At the DFT (r2SCAN) level, Ta4Nb2Fe7 (space group R-3m) shows a convex hull distance ΔE_hull of 3 meV atom⁻¹, an atomisation energy per atom of 6.02 eV per atom, a total DOS at the Fermi energy of 0.79 per eV per atom, a bare electronic specific heat coefficient γ of 24.3 mJ/(mol K²), a density ρ of 11.57 g/cm³ and a formation enthalpy with spin-orbit coupling of -0.075 eV per atom.
At the DFT (r2SCAN) level, ZrTiAuN (space group Cmcm) shows a convex hull distance ΔE_hull of 0.0 meV atom⁻¹, an atomisation energy per atom of 5.98 eV per atom, a total DOS at the Fermi energy of 0.31 per eV per atom, a bare electronic specific heat coefficient γ of 2.96 mJ/(mol K²), a density ρ of 9.94 g/cm³ and a formation enthalpy with spin-orbit coupling of -1.357 eV per atom.
According to DFT (r2SCAN), SrCo2In9 (space group P6/mmm) has a convex hull distance ΔE_hull of 20 meV atom⁻¹, an atomisation energy per atom of 2.89 eV per atom, a total DOS at the Fermi energy of 0.21 per eV per atom, a bare electronic specific heat coefficient γ of 6.0 mJ/(mol K²) and a density ρ of 7.41 g/cm³.
At the PBEsol+DMFT level, La2RhC (space group Immm) shows a γel of 8.800 mJ/(mol K²).
According to r2SCAN+rVV10, HgBi2 (space group P-3m1) has a convex hull distance ΔE_hull of 59 meV atom⁻¹, an atomisation energy per atom of 1.89 eV per atom, a total DOS at the Fermi energy of 0.28 per eV per atom, a bare electronic specific heat coefficient γ of 2.01 mJ/(mol K²), a density ρ of 10.68 g/cm³ and a formation enthalpy with spin-orbit coupling of 0.061 eV per atom.
According to PBEsol+DMFT, Fe2PtAl3 (space group P4/mmm) (+2% uniaxial strain along [100]) has a γel of 19.332 mJ/(mol K²).
According to DFT (r2SCAN), La3Co2In4 (space group P-6) has a convex hull distance ΔE_hull of 144 meV atom⁻¹, an atomisation energy per atom of 3.81 eV per atom, a total DOS at the Fermi energy of 0.30 per eV per atom, a bare electronic specific heat coefficient γ of 6.39 mJ/(mol K²) and a density ρ of 7.41 g/cm³.
According to r2SCAN+rVV10, FrCmCl4 (space group P-1) has a vibrational entropy at 50 K of 1.06 k_B per atom, a vibrational entropy at 100 K of 2.31 k_B per atom, a vibrational entropy at 200 K of 4.07 k_B per atom, a vibrational entropy at 298 K of 5.20 k_B per atom, a vibrational entropy at 600 K of 7.24 k_B per atom and a vibrational entropy at 1000 K of 8.77 k_B per atom.
According to DFT (r2SCAN), Pu2HfH6 (space group Immm) has a convex hull distance ΔE_hull of 35 meV atom⁻¹, an atomisation energy per atom of 3.55 eV per atom, a total DOS at the Fermi energy of 0.44 per eV per atom, a bare electronic specific heat coefficient γ of 9.36 mJ/(mol K²), a density ρ of 11.18 g/cm³ and a formation enthalpy with spin-orbit coupling of -0.562 eV per atom.
At the DFT (r2SCAN) level, Y2MgMnC (space group P4/mmm) shows a convex hull distance ΔE_hull of 5 meV atom⁻¹, an atomisation energy per atom of 4.43 eV per atom, a total DOS at the Fermi energy of 0.43 per eV per atom, a bare electronic specific heat coefficient γ of 5.10 mJ/(mol K²) and a density ρ of 4.40 g/cm³.
At the DFT (r2SCAN) level, TaV5Cr6 (space group Cmmm) shows a convex hull distance ΔE_hull of 87 meV atom⁻¹, an atomisation energy per atom of 4.30 eV per atom, a total DOS at the Fermi energy of 0.91 per eV per atom, a bare electronic specific heat coefficient γ of 25.8 mJ/(mol K²), a density ρ of 7.81 g/cm³ and a formation enthalpy with spin-orbit coupling of 0.050 eV per atom.
According to PBEsol+DMFT, Pd2Au (space group I4/mmm) has a γel of 9.483 mJ/(mol K²).